Simulation summary

compound  space group  case  experiment  functional  remark  result
La2ZnSnBi3  P-4m2  -  -  GGA-PBEsol  -  density 8.91 g/cm³; energy above competing phases 57 meV/atom; states at Fermi level 0.44 per eV per atom
KMgF3(100) on a PdS2(001) substrate  -  -  -  r²SCAN+rVV10 with HSE06 band edges  -  valence offset (film less substrate) -3.86 eV; conduction offset (film less substrate) 5.03 eV
Ni2B  I4/mcm  -2.4% uniaxial strain along [001]  -  AM05  -  density of states within about 0.2 eV of the Fermi level 0.645 states/eV per atom
Mg2CdNi3Zn2  #71  on the lattice of Mg2CdPd3Zn2  -  HSE06  -  lowest optical phonon at the zone centre (negative if imaginary) 68.78 cm⁻¹
GeV2S7  #164  -  -  r²SCAN+rVV10  -  calculated band gap 0.0 eV
hexagonal La2O3  P-3m1  -  electronic permittivity 4 (refractive index squared), refractive index 1.89 (at 2000 nm)  r²SCAN  -  electronic permittivity 4.45; ionic permittivity 21.7; refractive index 2.11; birefringence 0.028; reflectance below the gap 0.127; electronic polarisability 10.5 Å³ per formula unit
NbW2Fe9  R-3m  -  -  r²SCAN  -  sizes of spin moments (with spin-orbit coupling, Nb) 0.56 μB; net spin moment (with spin-orbit coupling) 20.82 μB per formula unit
WMo2Te6  #187  -  -  HSE06  doubtful: it includes the strain energy of another functional's geometry  formation energy -0.3 eV per atom
Y6SnP3S2  #12  -  -  r²SCAN  -  electrons per atom (filled shells, Y 4d) 2.0; electrons per atom (filled shells, Sn 5s) 1.3; band centre from the Fermi level (filled shells, Sn 5s) -7.38 eV; electrons per atom (filled shells, Sn 5p) 3.1; band centre from the Fermi level (filled shells, Sn 5p) -1.62 eV; electrons per atom (filled shells, P 3p) 4.0
Cu3ZnW4O16  #1  -  -  r²SCAN  -  energy above hull 7 meV/atom; cohesive energy 5.65 eV/atom; density 7.80 g/cm³; formation energy with spin-orbit coupling -1.868 eV/atom; cohesive energy with spin-orbit coupling 5.58 eV/atom
MgZrPtAu  #216  -  -  r²SCAN  -  plasma frequency 5.91 eV; rms Fermi velocity 6.78 ×10⁵ m/s; resistivity times mean free path 9.81 ×10⁻¹⁶ Ω m²
tetradymite-type Sb2Te2Se  #166  holes  -  HSE06 + SOC  -  Seebeck coefficient at 900 K (doping 1e+19 per cm³) 206 μV/K; Seebeck coefficient at 900 K (doping 1e+20 per cm³) 228 μV/K; Seebeck coefficient at 900 K (doping 1e+21 per cm³) 96 μV/K
Ca3HfZr2N6  C2/m  -  -  r²SCAN  -  mean on site force constant (Ca) 156 N/m; mean on site force constant (Hf) 266 N/m; mean on site force constant (Zr) 265 N/m; mean on site force constant (N) 178 N/m
ordered FrZn0.5Cd0.5Sb0.5As0.5  #8  -  -  r²SCAN  -  calculated band gap 0.0 eV
NiPdSn2  #164  double counting: fixed, bands: r2scan, kelvin: 600  -  r²SCAN+DMFT at 600 K with a fixed double counting  -  magnetic ions' share of the states at the poorer edge of the gap by DMFT, taken as 0 if there is no gap or a wide band sets it 0.00 %
Nb3C2  #127  on the lattice of Nb3B2  -  HSE06  -  calculated band gap 0.0 eV